First-principles data

At the DFT (r2SCAN) level, TaNb6Ir in #65 shows a worst-axis resistivity scaling figure of merit ρ_0 × λ of 10.9 ×10⁻¹⁶ Ω m². At the DFT (r2SCAN) level, Cu10Ge3 in #173 shows an occupation n_3d per Cu atom of 9.8, a normalized first moment of the occupied Cu 3d projected density of states about E_F of -3.47 eV, an occupation n_4s per Ge atom of 1.5, a normalized first moment of the occupied Ge 4s projected density of states about E_F of -9.56 eV, an occupation n_4p per Ge atom of 3.6 and a normalized first moment of the occupied Ge 4p projected density of states about E_F of -4.37 eV. According to DFT (r2SCAN), VPd2 in #71 (temp. 600 K) (remark: metallic, and in good metals electrons carry most of the heat; by r2SCAN, their part is 45 W/(m K) at 300 K; the lattice part leaves out scattering by electrons, so may be too high) has a κ_ph ∥ a of 6.7 W/m·K, a κ_ph ∥ b of 4.2 W/m·K and a lattice thermal conductivity along the c axis of 3.2 W/m·K. According to r2SCAN+rVV10, C16H11BrO2 in P-1 has an electric field gradient V_zz at Br of 72.4 ×10²¹ V/m², a Br-site field-gradient asymmetry parameter of 0.11, a Br quadrupolar coupling constant C_Q (absolute value) of 541 MHz and a highest NQR transition frequency for Br of 271 MHz. At the r2SCAN+U level, NaFeF6 in #102 shows a magnetic moment of 0.38 Bohr magnetons per atom. According to DFT (r2SCAN), Pd5B in #14 has a plasma frequency of 4.82 eV, a r.m.s. Fermi speed of 6.49 ×10⁵ m/s, a bulk resistivity × electron mean free path of 14.4 ×10⁻¹⁶ Ω m², a lowest plasma frequency ω_p of 4.59 eV, a max. plasma freq. of 5.03 eV and an electrical resistivity times electron mean free path (ρ·λ) for transport along the best axis of 13.4 ×10⁻¹⁶ Ω m². According to r2SCAN+rVV10, Cs3Sn2I5Cl2 in #139 has an occupation n_5p per Cs atom of 6.0, a DOS-weighted average of E − E_VBM over occupied Cs 5p states of -9.24 eV, an occupation n_5s per Sn atom of 1.9, a DOS-weighted average of E − E_VBM over occupied Sn 5s states of -6.21 eV, an occupation n_5p per Sn atom of 1.7 and an occupation n_5p per I atom of 5.4. At the r2SCAN with HSE06 band edges level, Al on Si's site in Si5O(PO4)6 in R-3 (site 6c at 0 0 0.43) (remark: further charges may be stable) shows a ZPL position for electron capture by a center of charge 0 of 6.12 eV, a Franck-Condon shift d_FC for capture of an electron by a center of charge 0 of 1.61 eV, an average phonon energy for electron capture in charge state 0 of 95 meV, a lower bound to the Huang-Rhys S factor for electron capture at a centre in charge state 0 of 16.9, a configuration-coordinate crossing-point barrier for electron capture by the 0 charge state of 3.16 eV and an E_em (radiative e⁻ capture, initial charge 0) of 4.51 eV.